DFT results

Pbca ZnSb(001) on Fm-3m MgO(100) | r²SCAN+rVV10 with HSE06 band edges | valence offset (film less substrate): 1.96 eV | conduction offset (film less substrate): -4.07 eV
4H SiC(10-10) with a tetragonal MgF2(110) overlayer | r²SCAN+rVV10 with HSE06 band edges | valence offset (film less substrate): -5.57 eV | conduction offset (film less substrate): 0.917 eV
Pnma SrGd2O4(100) on Pnma Ca3AsN(110) | r²SCAN+rVV10 with HSE06 band edges (remark: 4f levels left out) | valence offset (film less substrate): -2.93 eV | conduction offset (film less substrate): 0.53 eV
Ibam SiSe2(110) on R-3m RbLuS2(0001) | r²SCAN+rVV10 with HSE06 band edges | valence offset (film less substrate): -2.18 eV | conduction offset (film less substrate): -2.76 eV
trigonal CaZn2As2(10-11) with a tetragonal Sr2TiO4(110) overlayer | r²SCAN+rVV10 with HSE06 band edges | valence offset (film less substrate): -3.46 eV | conduction offset (film less substrate): -1.14 eV
P63mc GaN(0001)A on P63/mmc BN(0001) | r²SCAN+rVV10 with HSE06 band edges | valence offset (film less substrate): -1.23 eV | conduction offset (film less substrate): -3.55 eV
olivine-type BeAl2O4(100) with a trigonal SrMg2As2(10-11) overlayer | r²SCAN+rVV10 with HSE06 band edges | valence offset (film less substrate): 3.34 eV | conduction offset (film less substrate): -3.21 eV
cubic GaAs(100) with a tetragonal Ga2AsP(001) [zincblende (100)] overlayer, fit 2 | r²SCAN+rVV10 (remark: not checked against measurements) | valence offset (film less substrate): -0.17 eV | conduction offset (film less substrate): 0.30 eV